At the r2SCAN level, In₃AlP₂As₂ (Pmm2, orthorhombic) shows a volume of the conventional unit cell (8 atoms) of 204.8 Å³ and a volume per atom of 25.60 Å³.
According to PET-OMAD-S (machine-learned potential), SrAgCuSi2 (F222) has a volume of the conventional unit cell of 364.8 Å³ and a number of atoms in the cell of 20.
At the PBEsol level, TeSe3O8 (C2) shows a volume of the conventional unit cell of 336.4 Å³ and a number of atoms in the cell of 24.
At the PET-MAD-S 1.6 (machine-learned potential) level, Na₂PbClF₆ (Fm-3m, cubic) shows a volume of the conventional unit cell of 846.4 Å³ and a number of atoms in the cell of 40.
At the SevenNet-l3i5 (machine-learned potential) level, Ba₃MgO (Pm-3m, cubic) shows a volume of the conventional unit cell (Z = 1) of 188.4 Å³ and a volume per atom of 37.67 Å³.
At the PBEsol level, manganese(II) sulfide (MnS) (Cmc2₁, orthorhombic) shows a volume of the conventional unit cell (8 atoms) of 154.5 Å³.
At the revTPSS level, In₄P₂AsSb (Pm, monoclinic) shows a volume of the conventional unit cell of 230.4 Å³ and a number of formula units Z of 1.
At the LDA level, Sr₂SeBr₂ (C2/m, monoclinic) shows a volume of the conventional unit cell of 318.4 Å³ and a number of formula units Z of 2.
According to HSE06, MgGeTeO₆ (P-31c, trigonal) has a volume of the conventional unit cell (18 atoms) of 194.6 Å³.
At the PBEsol level, Y₄PSbBi₂ (P2/m, monoclinic) shows a volume of the conventional unit cell of 221.3 Å³ and a number of formula units Z of 1.
According to r2SCAN+rVV10, Sr₂Hg (I4/mmm, tetragonal) has a volume of the conventional unit cell of 228.3 Å³, a number of atoms in the cell of 6 and a volume per atom of 38.05 Å³.
At the r2SCAN level, Nb₄Mo₅ (P-3m1, trigonal) shows a volume of the conventional unit cell (9 atoms) of 149.0 Å³.
According to PET-OMat-S (machine-learned potential), BaO2 (I41/amd) (remark: doubtful: it relaxed to a cell whose proportions differ from the given one's by over 8%) has a volume of the conventional unit cell of 322.7 Å³, a number of atoms in the cell of 12 and a volume per atom of 26.90 Å³.
According to r2SCAN, FrF₅ (C2/c, monoclinic) has a volume of the conventional unit cell (Z = 4) of 442.6 Å³.
At the r2SCAN level, YAg5 (F-43m) shows a volume of the conventional unit cell of 467.1 Å³ and a number of atoms in the cell of 24.
At the PET-MAD-S 1.6 (machine-learned potential) level, Mo₄GaGeC₂ (P-6m2, hexagonal) shows a volume of the conventional unit cell of 106.6 Å³, a number of atoms in the cell of 8 and a volume per atom of 13.32 Å³.
According to rVV10, C₁₀H₃Br₂Cl₂IN₂ (P1, triclinic) has a volume of the conventional unit cell of 652.0 Å³, a number of atoms in the cell of 40 and a volume per atom of 16.30 Å³.
According to SevenNet-l3i5 (machine-learned potential), NiCu (P-6m2) has a volume of the conventional unit cell of 22.48 Å³ and a number of atoms in the cell of 2.
According to r2SCAN, Pd₃IrGeSi₃ (R3, rhombohedral) has a volume of the conventional unit cell (hexagonal axes, Z = 3) of 341.2 Å³ and a volume per atom of 14.22 Å³.
At the r2SCAN level, KSrGeO₃F (P-6m2, hexagonal) shows a volume of the conventional unit cell of 134.1 Å³ and a number of atoms in the cell of 7.
According to r2SCAN, Ho₃Tl₄ (R-3, rhombohedral) has a volume of the conventional unit cell (hexagonal axes, Z = 6) of 1106 Å³.
At the r2SCAN level, monoclinic hafnia (P2₁/c, monoclinic) shows a volume of the conventional unit cell of 138.4 Å³, a number of atoms in the cell of 12 and a volume per atom of 11.53 Å³.
According to r2SCAN, Zr₃MoN₆ (Cmc2₁, orthorhombic) has a volume of the conventional unit cell of 496.8 Å³ and a number of atoms in the cell of 40.
According to MACE-MPA-0 (machine-learned potential), bismuth dioxide (BiO₂) (C2/c, monoclinic) has a volume of the conventional unit cell (24 atoms) of 360.9 Å³.
According to PBEsol, CsHgBr3 (Pm-3m) has a volume of the conventional unit cell of 170.7 Å³, a number of atoms in the cell of 5 and a volume per atom of 34.13 Å³.
At the PET-OMat-S (machine-learned potential) level, Zn₂TaN₃ (Cmc2₁, orthorhombic) shows a volume of the conventional unit cell (Z = 4) of 311.9 Å³.
At the r2SCAN+rVV10 level, CsCe(BO₃)(CO₃) (Cc, monoclinic) shows a volume of the conventional unit cell of 575.6 Å³, a number of formula units Z of 4 and a volume per atom of 14.39 Å³.
According to MACE-MPA-0 (machine-learned potential), NbVN₂ (Imm2, orthorhombic) has a volume of the conventional unit cell of 79.83 Å³ and a number of atoms in the cell of 8.
According to r2SCAN, Ir2Pt6BeSi3 (Cmmm) has a volume of the conventional unit cell of 352.8 Å³ and a number of formula units Z of 2.
At the r2SCAN+rVV10 level, GeSb2S4 (R3m) shows a volume of the conventional unit cell (hexagonal axes) of 488.8 Å³, a number of atoms in the cell of 21 and a volume per atom of 23.27 Å³.
At the r2SCAN level, La₃Pd₄Si₄ (Immm, orthorhombic) shows a volume of the conventional unit cell (22 atoms) of 451.2 Å³.
At the LDA level, Ni₂CuAl (P4/mmm, tetragonal) shows a volume of the conventional unit cell (4 atoms) of 43.25 Å³.